Calculated properties

tetragonal BaAc2ZnO5 [I4/mcm]; DFT (r2SCAN); electron density-of-states effective mass: 0.97 m0; effective density of states in the conduction band at 300 K: 2.4e+19 cm⁻³; ΔE to next CB: 0.83 eV; m_h*: 1.5 m0; valence band DOS mass: 2.5 m0; 300 K effective density of valence-band states N_V: 9.8e+19 cm⁻³
triclinic C19H12BrN [P-1]; r²SCAN+rVV10; electron density-of-states effective mass: 4.2 m0; effective density of states in the conduction band at 300 K: 2.1e+20 cm⁻³; ΔE to next CB: 0.00 eV; m_h*: 6.4 m0; valence band DOS mass: 5.4 m0; 300 K effective density of valence-band states N_V: 3.1e+20 cm⁻³
MgAl2O4 [R3m]; DFT (r2SCAN); electron density-of-states effective mass: 0.40 m0; effective density of states in the conduction band at 300 K: 6.2e+18 cm⁻³; ΔE to next CB: 2.39 eV; m_h*: 6.9 m0; valence band DOS mass: 9.3 m0; 300 K effective density of valence-band states N_V: 7.1e+20 cm⁻³
C20H24CdCl2N8 [P-1]; r²SCAN+rVV10; electron density-of-states effective mass: 8.4 m0; effective density of states in the conduction band at 300 K: 6.1e+20 cm⁻³; ΔE to next CB: 0.08 eV; m_h*: 8.9 m0; valence band DOS mass: 6.4 m0; 300 K effective density of valence-band states N_V: 4.1e+20 cm⁻³